Computed values

* Al2Ag2TeSe3 [C2, no. 5], valence-band holes: r2SCAN + spin-orbit coupling Seebeck coefficient at 300 K (doping 1e+18 per cm³) 497 μV/K, Seebeck coefficient at 300 K (doping 1e+19 per cm³) 309 μV/K, Seebeck coefficient at 300 K (doping 1e+20 per cm³) 172 μV/K, Seebeck coefficient at 300 K (doping 1e+21 per cm³) 90 μV/K
* SnAl4SiSe2 [I-4, no. 82]: PBEsol hole mass (harmonic mean over directions) 0.473 m_e, shear modulus (Hill average) 27.28 GPa, Young's modulus (Hill average) 70.46 GPa, highest zone-centre vibration of the computed cell 423.3 cm⁻¹, energy of mixing from Al2SiSe and Al2SnSe in the I-42d structure 10.32 meV/atom, Poisson's ratio (Hill average) 0.291
* Lu6Si4O17 [P2/c, no. 13]: r²SCAN electron Frohlich coupling 2.15, electron polaron binding 146 meV, electron polaron mass 0.75 m_e, hole Frohlich coupling 7.75, mean longitudinal polar phonon 66 meV
* Yb2CuS2O14Te2 [P-1, no. 2]: r2SCAN+U largest spin moment within a sphere 0.94 μB
* VTiC [R3m, no. 160]: r²SCAN volume 12.0 Å³ per atom
* CsAc2IO8 [P2/m, no. 10]: r²SCAN field gradient Vzz (I) -5.41 ×10²¹ V/m², field gradient's asymmetry (I) 0.28, quadrupole coupling size (I) 89.9 MHz, highest NQR line (I) 26.6 MHz
* FeSO3·3H2O [P21/c]: r2SCAN+U+rVV10 elastic constant (C11) 54.8 GPa, elastic constant (C12) 23.5 GPa, elastic constant (C13) 29.8 GPa, elastic constant (C22) 68.3 GPa, elastic constant (C23) 32.1 GPa, elastic constant (C33) 62.0 GPa
* KCa2InCl6 [R3]: r²SCAN lowest optical phonon at the zone centre (negative if imaginary) 41.05 cm⁻¹, mean electronic relative permittivity 2.898, long-wavelength refractive index (mean over directions) 1.702, birefringence (extraordinary less ordinary index) -0.020
* Co2TeSeBr2 [Pmm2, no. 25]: r2SCAN+rVV10 states at Fermi level with spin-orbit coupling 0.16 per eV per atom
* Ag2Te2Se (10-1) surface [R-3m, no. 166]: r2SCAN+rVV10 surface energy 0.41 J/m²
* BaS3 (barium trisulfide) [P-421m, no. 113]: r2SCAN + spin-orbit coupling undoped Seebeck coefficient with scattering by density of states (900 K) -793 μV/K
* Rb3NaMnCl6 [R-3m]: r2SCAN+U+rVV10 hole mass (in the ab plane) 2.2 m_e, hole mass (along c) 3.2 m_e
* Bi4MgLa2 [P-4m2, no. 115]: r2SCAN+rVV10 states at the Fermi level per eV per atom of its element (La 5d) 0.19, states at the Fermi level per eV per atom of its element (La 4f) 0.069, states at the Fermi level per eV per atom of its element (Bi 6s) 0.010, states at the Fermi level per eV per atom of its element (Bi 6p) 0.39
* Pd3Mn2Li [P4/nmm, no. 129]: r²SCAN net magnetic moment 0.01 μB per atom
* In6Mg5Sr [Cmmm, no. 65]: r²SCAN resistivity times mean free path along worst axis 13.6 ×10⁻¹⁶ Ω m²
* Pt6CrV [P-6m2, no. 187]: r²SCAN field gradient Vzz (V) -0.72 ×10²¹ V/m², field gradient's asymmetry (V) 0.00, quadrupole coupling size (V) 0.903 MHz, highest NQR line (V) 0.193 MHz, field gradient Vzz (Cr) -0.85 ×10²¹ V/m², field gradient's asymmetry (Cr) 0.00
* Rb4P3 [Cmcm, no. 63]: r2SCAN+rVV10 distance to the next valence band of its spin 0.04 eV
* Cu2ScSi [Cmcm, no. 63]: r²SCAN elastic constant (C44) 65.0 GPa, elastic constant (C55) 96.7 GPa, elastic constant (C66) 52.6 GPa
* Zn5Au7Ca [Imm2, no. 44]: r²SCAN shear modulus 18.7 GPa, Young's modulus 53.2 GPa, Poisson ratio 0.42, density 13.1 g/cm³, hydrostatic bulk modulus 111 GPa, universal anisotropy index 3.8
* CuAg6 [C2/m]: r²SCAN electrons per atom (filled shells, Cu 3d) 9.8, band centre from the Fermi level (filled shells, Cu 3d) -2.44 eV, electrons per atom (filled shells, Ag 4d) 9.9, band centre from the Fermi level (filled shells, Ag 4d) -4.84 eV
* Ga10PdCe2 [I4/mmm, no. 139]: r²SCAN states at the Fermi level per eV per atom of its element (Ce 5d) 0.27, states at the Fermi level per eV per atom of its element (Ce 4f) 0.42, states at the Fermi level per eV per atom of its element (Pd 4d) 0.095, states at the Fermi level per eV per atom of its element (Ga 4s) 0.054, states at the Fermi level per eV per atom of its element (Ga 4p) 0.15
* GaSm3O6 [Cmc21, no. 36]: HSE06 (remark: 4f levels left out) calculated band gap 5.31 eV
* hexagonal rhenium diboride: revPBE+D3 formation energy -0.49 eV per atom
* Rb3VO4 (rubidium orthovanadate) [I-42m, no. 121], with the lattice vectors of K3VO4: PBEsol calculated band gap 3.62 eV
* InS (indium monosulfide) [Pnnm, no. 58], sulfur vacancy, growth conditions giving the lowest defect formation energy: r2SCAN with HSE06 band edges formation energy with Fermi level at valence band top (charge +2) -1.10 eV, formation energy with Fermi level at valence band top (charge +1) 0.41 eV, formation energy with Fermi level at valence band top (charge 0) 1.19 eV, formation energy with Fermi level at valence band top (charge -1) 2.89 eV, formation energy with Fermi level at valence band top (charge -2) 4.81 eV
* WRu2Ge [P4/mmm]: HSE06 bulk modulus 302 GPa
* Mg3NbRh4 [Pmmm]: r²SCAN unscreened plasma energy of free electrons 3.77 eV, least unscreened plasma energy over polarisations 3.25 eV, lowest plasmon 14.61 eV, sunlight absorbed by an opaque piece 42 %, daylight through a 10 nm film 19 %, width of hyperbolic range 0.00 eV
* Ti6Ge2C (01-14) surface [P-3m1, no. 164]: r²SCAN work function 3.91 eV
* Fe5MnV6 [Immm, no. 71]: r2SCAN + spin-orbit coupling magnetic anisotropy energy 0.0005 meV per magnetic atom, spin magnetisation 0.31 T
* SnMnCu2Te4 [I-42m, no. 121], 119Sn Mössbauer spectrum: r2SCAN+rVV10 isomer shift against CaSnO3 or SnO2 (Sn) 2.10 mm/s, quadrupole splitting (Sn) 0.04 mm/s, field gradient Vzz (Sn) -0.47 ×10²¹ V/m², field gradient's asymmetry (Sn) 0.35
* NH4ScAs2O7 [P21/c, no. 14]: r²SCAN hole mass (at 2° from the normal to the ab plane) 2.5 m_e, hole mass (along b) 8.4 m_e, hole mass (at 2° from a) 14 m_e
* CuFe3Hf4 [P4/mmm, no. 123]: r²SCAN mean interband ε2 from 800 to 2500 nm 33